Computed values

Compound	Symmetry	System	Functional	Result
K2(HCO3)F·H2O	P2_1/m, #11	-	DFT-r2SCAN	vibrational entropy (50 K) 25 J/(mol K); vibrational entropy (100 K) 78 J/(mol K); vibrational entropy (200 K) 163 J/(mol K); vibrational entropy (298 K) 224 J/(mol K); vibrational entropy (600 K) 355 J/(mol K); vibrational entropy (1000 K) 469 J/(mol K)
CaAuSn	F-43m	-	DFT-r2SCAN	energy above hull 90 meV/atom; cohesive energy 3.63 eV/atom; states at Fermi level 0.69 per eV per atom; unenhanced Sommerfeld coefficient 4.89 mJ/(mol K²); density 7.56 g/cm³; formation energy with spin-orbit coupling -0.726 eV/atom
Lu1 Rb2 S4 Sc1	P-3m1, #164	-	r2SCAN+rVV10	vibrational entropy (50 K) 29.6 J/(mol K); vibrational entropy (100 K) 91.2 J/(mol K); vibrational entropy (200 K) 194.4 J/(mol K); vibrational entropy (298 K) 266.4 J/(mol K); vibrational entropy (600 K) 400.8 J/(mol K); vibrational entropy (1000 K) 501.6 J/(mol K)
Ir1 Nb6 Rh1	Pm-3, #200	-	DFT-r2SCAN	energy above hull 0.0 meV/atom; cohesive energy 6.80 eV/atom; states at Fermi level 0.55 per eV per atom; unenhanced Sommerfeld coefficient 10.40 mJ/(mol K²); density 10.37 g/cm³; formation energy with spin-orbit coupling -0.407 eV/atom
Ca4CoSn8	Pmm2	-	DFT-r2SCAN	energy above hull 106 meV/atom; cohesive energy 3.41 eV/atom; states at Fermi level 0.50 per eV per atom; unenhanced Sommerfeld coefficient 15.3 mJ/(mol K²); density 5.72 g/cm³; formation energy with spin-orbit coupling -0.400 eV/atom
Y6Ge2Te3S	C2/m	-	r2SCAN+rVV10	energy above hull 15 meV/atom; cohesive energy 5.35 eV/atom; states at Fermi level 0.32 per eV per atom; unenhanced Sommerfeld coefficient 9.1 mJ/(mol K²); density 5.72 g/cm³; formation energy with spin-orbit coupling -1.620 eV/atom
Hf3 Nb3 Si2	R32, #155	m/n superlattice, m = 1, n = 1	PBEsol+DMFT	electronic heat capacity coefficient γ 24.216 mJ/(mol K²)
Na2 Pu1 Te6 Zr2	C2/m, #12	-	r2SCAN+rVV10	energy above hull 31 meV/atom; cohesive energy 4.16 eV/atom; states at Fermi level 0.43 per eV per atom; unenhanced Sommerfeld coefficient 11.1 mJ/(mol K²); density 5.94 g/cm³; formation energy with spin-orbit coupling -1.150 eV/atom
Cu9 In2 Zr1	R-3m, #166	-	DFT-r2SCAN	energy above hull 27 meV/atom; cohesive energy 3.88 eV/atom; states at Fermi level 0.48 per eV per atom; unenhanced Sommerfeld coefficient 13.7 mJ/(mol K²); density 8.82 g/cm³
Ta1 W7	R-3m, #166	-	DFT-r2SCAN	energy above hull 5 meV/atom; cohesive energy 8.02 eV/atom; states at Fermi level 0.35 per eV per atom; unenhanced Sommerfeld coefficient 6.48 mJ/(mol K²); density 18.93 g/cm³; formation energy with spin-orbit coupling -0.055 eV/atom
Cr2 Nb1 Pt8	Immm, #71	-	DFT-r2SCAN	energy above hull 84 meV/atom; cohesive energy 5.77 eV/atom; states at Fermi level 0.43 per eV per atom; unenhanced Sommerfeld coefficient 11.1 mJ/(mol K²); density 16.74 g/cm³; formation energy with spin-orbit coupling -0.395 eV/atom
Cs2Fe4Sb3P	Amm2	-	PBEsol+DMFT	electronic heat capacity coefficient γ 71.68 mJ/(mol K²)
Cr3 Pd1 Te8	R-3m, #166	-	r2SCAN+rVV10	energy above hull 43 meV/atom; cohesive energy 3.31 eV/atom; states at Fermi level 0.39 per eV per atom; unenhanced Sommerfeld coefficient 11.0 mJ/(mol K²); density 6.68 g/cm³; formation energy with spin-orbit coupling -0.336 eV/atom
As1 O6 Pd2	P4_2/mnm, #136	-	DFT-r2SCAN	energy above hull 31 meV/atom; cohesive energy 3.86 eV/atom; states at Fermi level 0.18 per eV per atom; unenhanced Sommerfeld coefficient 3.78 mJ/(mol K²); density 6.81 g/cm³
Co2 Nd1 P2	I4/mmm, #139	-	PBEsol+DMFT	electronic heat capacity coefficient γ 33.420 mJ/(mol K²)
Fe2 Pb1 Si1	P4/mmm, #123	-	PBEsol+DMFT	electronic heat capacity coefficient γ 66.84 mJ/(mol K²)